Calculated properties

1. MgMnZn$_4$ (F$\bar{4}$3m): r²SCAN modulus of elasticity in shear 64.3 GPa, modulus of elasticity 154 GPa, Poisson ratio 0.20, mass density 6.23 g/cm^3, bulk modulus B 84.5 GPa, universal elastic anisotropy index 0.13
2. Sn2Sb2Se5 (P-3m1): r2SCAN+rVV10 modulus of elasticity in shear 24 GPa, modulus of elasticity 61 GPa
3. 1T-LiTiS2 (P-3m1): r²SCAN modulus of elasticity in shear 47.5 GPa, modulus of elasticity 113 GPa, Poisson ratio 0.19, mass density 3.06 g/cm^3, bulk modulus B 60.5 GPa, universal elastic anisotropy index 0.26
4. Eu$_2$Zn$_2$As$_3$ (C2/m): r²SCAN modulus of elasticity in shear 36.9 GPa, modulus of elasticity 91.6 GPa, Poisson ratio 0.24, mass density 6.87 g/cm^3, bulk modulus B 58.2 GPa, universal elastic anisotropy index 0.36
5. MgZr$_3$N (Cmcm): r²SCAN modulus of elasticity in shear 66 GPa, modulus of elasticity 164 GPa
6. Ni$_8$SiB$_2$ (C2/m): r²SCAN modulus of elasticity in shear 49.9 GPa, modulus of elasticity 140 GPa, Poisson ratio 0.40, mass density 8.06 g/cm^3, bulk modulus B 238 GPa, universal elastic anisotropy index 13
7. SrCu$_9$Ge$_4$ (I4/mcm): r²SCAN modulus of elasticity in shear 59.5 GPa, modulus of elasticity 153 GPa, Poisson ratio 0.29, mass density 7.87 g/cm^3, bulk modulus B 119 GPa, universal elastic anisotropy index 0.15
8. CaPtIrO$_6$ (P$\bar{3}$1c): r²SCAN modulus of elasticity in shear 47.7 GPa, modulus of elasticity 125 GPa, Poisson ratio 0.31, mass density 7.48 g/cm^3, bulk modulus B 97.2 GPa, universal elastic anisotropy index 0.70
9. Y$_2$Mg$_3$Ni$_2$ (Cmmm): r²SCAN modulus of elasticity in shear 27.7 GPa, modulus of elasticity 71.2 GPa, Poisson ratio 0.29, mass density 4.06 g/cm^3, bulk modulus B 55.2 GPa, universal elastic anisotropy index 1.4
10. KLaSiSe$_4$ (P2$_1$): r²SCAN modulus of elasticity in shear 12 GPa, modulus of elasticity 30 GPa
11. YZrIn6 (P4/mmm): r²SCAN modulus of elasticity in shear 24.9 GPa, modulus of elasticity 66.8 GPa, Poisson ratio 0.34, mass density 7.70 g/cm^3, bulk modulus B 69.8 GPa, universal elastic anisotropy index 0.01
12. SrCa$_2$SiO (P4/mmm): r²SCAN modulus of elasticity in shear 49.7 GPa, modulus of elasticity 117 GPa, Poisson ratio 0.18, mass density 3.15 g/cm^3, bulk modulus B 60.7 GPa, universal elastic anisotropy index 0.11